Computed values

| formula | symmetry | case | method | remark | γ_surf [J/m^2] |
|---|---|---|---|---|---|
| Hf2RuZn | P4/mmm, #123 | (110) surface plane, 13.6 Å thick film | rMS-RPBEl | doubtful: it includes the strain energy of another functional's geometry | 1.85 |
| In2GaP2Sb | Cm, #8 | (010) surface plane, 8.4 Å thick film | PBEsol | - | 0.54 |
| Pb3SnTe4 | P4/mmm, #123 | (110) surface plane, outermost layer Pb3SnTe4, subsurface Pb3SnTe4 | r2SCAN+rVV10 | - | 0.34 |
| Ti3P-type Nb3Si | P42/n, #86 | (100) surface plane, outermost layer Nb, subsurface Si | r²SCAN | - | 2.65 |